Calculated properties

When Y4Hf3ZrBi4 [C2/m] is calculated with PET-OMat-S (machine-learned potential), the lowest Γ-point phonon frequency excluding acoustic modes (imaginary reported as negative) is 31.95 1/cm.
When AuIrTi4 [#123] (lattice fixed to that of Ti4IrCu) is calculated with r²SCAN, the lowest Γ-point phonon frequency excluding acoustic modes (imaginary reported as negative) is 80.24 1/cm.
We ran r²SCAN on Ru3ZrB [#221] and found that its lowest Γ-point phonon frequency excluding acoustic modes (imaginary reported as negative) is 148.9 1/cm.
When IrSrGe2 [#166] is calculated with GGA-PBEsol, the lowest Γ-point phonon frequency excluding acoustic modes (imaginary reported as negative) is 66.66 1/cm.
When chalcopyrite InCuSe2 [#122] (biaxial ε∥ = +0.8%, (110) plane) is calculated with GGA-PBEsol, the lowest Γ-point phonon frequency excluding acoustic modes (imaginary reported as negative) is 57.48 1/cm.
We ran MACE-MPA-0 (machine-learned potential) on Al4SbAsBi2 [#82] (lattice fixed to that of Ga4SbAsBi2) and found that its lowest Γ-point phonon frequency excluding acoustic modes (imaginary reported as negative) is 60.85 1/cm.
When SnCdS2 [#38] is calculated with LDA, the lowest Γ-point phonon frequency excluding acoustic modes (imaginary reported as negative) is 42.50 1/cm.
We ran HSE06 on Ru3Cu [Pmmm] and found that its lowest Γ-point phonon frequency excluding acoustic modes (imaginary reported as negative) is 123.8 1/cm.
When Cs2Ca2SbBi [P4mm] is calculated with HSE06, the lowest Γ-point phonon frequency excluding acoustic modes (imaginary reported as negative) is 40.57 1/cm.
We ran HSEsol on GaCuLaCa [#216] and found that its lowest Γ-point phonon frequency excluding acoustic modes (imaginary reported as negative) is 71.38 1/cm.
We ran EAM (force field) on TiAl3-type Ni3Ta (biaxial ε∥ = +1.2%, (100) plane) and found that its lowest Γ-point phonon frequency excluding acoustic modes (imaginary reported as negative) is 158.8 1/cm.
When stannite ZnCu2GeS4 [#121] (+1.6% [001] uniaxial strain) is calculated with r²SCAN, the lowest Γ-point phonon frequency excluding acoustic modes (imaginary reported as negative) is 83.19 1/cm.
We ran PET-MAD-S 1.6 (machine-learned potential) on Hg4MgSe5 [#160] (lattice fixed to that of MgCd4Se5) and found that its lowest Γ-point phonon frequency excluding acoustic modes (imaginary reported as negative) is 16.64 1/cm.
When L10 CuAu (+1% [110] uniaxial strain) is calculated with r²SCAN, the lowest Γ-point phonon frequency excluding acoustic modes (imaginary reported as negative) is 141.9 1/cm.
We ran r2SCAN+D4 on BiTlLi2O4 [#121] and found that its lowest Γ-point phonon frequency excluding acoustic modes (imaginary reported as negative) is 100.1 1/cm, its ⟨ε∞⟩ is 6.378, its directionally averaged long-wavelength refractive index is 2.526 and its Δn (ne − no) is -0.215.
When Al3In2As5 [#119] is calculated with GGA-PBEsol, the lowest Γ-point phonon frequency excluding acoustic modes (imaginary reported as negative) is 44.37 1/cm.
We ran HSE06 on ZrScInAl [I4/mmm] and found that its lowest Γ-point phonon frequency excluding acoustic modes (imaginary reported as negative) is 107.5 1/cm.
When AlMgBa4 [#123] (lattice fixed to that of Ba4MgIn) is calculated with HSE06, the lowest Γ-point phonon frequency excluding acoustic modes (imaginary reported as negative) is 25.99 1/cm.
When CaAg2Ga3 [P6/mmm] is calculated with PET-OMAD-S (machine-learned potential), the lowest Γ-point phonon frequency excluding acoustic modes (imaginary reported as negative) is 19.22 1/cm.
When BaSrZn2SiGe [P3m1] is calculated with GGA-PBEsol, the lowest Γ-point phonon frequency excluding acoustic modes (imaginary reported as negative) is 72.34 1/cm, the basal-plane ρe-ph at 300 K is 46.49 μΩ cm, the c-axis ρe-ph at 300 K is 268.0 μΩ cm, the λ is 0.273 and the electronic mean free path ℓ at 300 K is 7.563 nm.
We ran HSE03 on PtLaAs [#109] and found that its lowest Γ-point phonon frequency excluding acoustic modes (imaginary reported as negative) is 43.97 1/cm.
We ran GGA-PBEsol on Cr7Ge [#200] and found that its lowest Γ-point phonon frequency excluding acoustic modes (imaginary reported as negative) is 163.5 1/cm.
We ran PET-OMAD-S (machine-learned potential) on Pb2BaTe3 [#164] and found that its lowest Γ-point phonon frequency excluding acoustic modes (imaginary reported as negative) is 42.09 1/cm.
When Y6WO12 [R-3] (-3% biaxial strain in the (11-20) plane) is calculated with r²SCAN, the lowest Γ-point phonon frequency excluding acoustic modes (imaginary reported as negative) is 106.4 1/cm, the ⟨ε∞⟩ is 4.257 and the directionally averaged long-wavelength refractive index is 2.063.
When Sc2GeTe [P63/mmc] is calculated with r²SCAN, the lowest Γ-point phonon frequency excluding acoustic modes (imaginary reported as negative) is 77.35 1/cm.
When TiRuW2N4 [Pmm2] is calculated with GGA-PBEsol, the lowest Γ-point phonon frequency excluding acoustic modes (imaginary reported as negative) is 24.65 1/cm.
When Ir3Co2Ti3 [#189] (-1.2% [0001] uniaxial strain) is calculated with GGA-PBEsol, the lowest Γ-point phonon frequency excluding acoustic modes (imaginary reported as negative) is 87.51 1/cm.
When Ga2PSb [#160] (biaxial ε∥ = -1.2%, (0001) plane) is calculated with GGA-PBEsol, the lowest Γ-point phonon frequency excluding acoustic modes (imaginary reported as negative) is 37.01 1/cm.
When HgLaNaBr6 [#149] (at p = 1 GPa) is calculated with r²SCAN, the lowest Γ-point phonon frequency excluding acoustic modes (imaginary reported as negative) is 18.41 1/cm.
We ran GGA-PBEsol on Nb3CoAl3Ge2 [P-62m] and found that its lowest Γ-point phonon frequency excluding acoustic modes (imaginary reported as negative) is 132.0 1/cm, its basal-plane ρe-ph at 300 K is 70.57 μΩ cm, its c-axis ρe-ph at 300 K is 37.82 μΩ cm, its λ is 0.239 and its electronic mean free path ℓ at 300 K is 6.799 nm.
We ran GGA-PBEsol on Ir3Rb2CsO6 [#8] and found that its lowest Γ-point phonon frequency excluding acoustic modes (imaginary reported as negative) is 75.60 1/cm.
We ran MACE-MPA-0 (machine-learned potential) on CuRhRuTa [#47] and found that its lowest Γ-point phonon frequency excluding acoustic modes (imaginary reported as negative) is 110.2 1/cm.